First-principles data

According to the Bethe-Salpeter equation (on r2SCAN's bands), hafnium(IV) silicate (space group I4₁/amd, No. 141) (gap: G0W0) has a BSE binding energy of the lowest singlet exciton of 1.205 eV, an energy of the first non-dark singlet exciton relative to the lowest singlet of 0.000 meV and an energy of the lowest singlet exciton relative to the lowest triplet of 124.9 meV.